At the r2SCAN meta-GGA level, Sc2WNiOs4B2 (P4/mbm, #127) shows a magnetic moment of 0.00 μB per formula unit.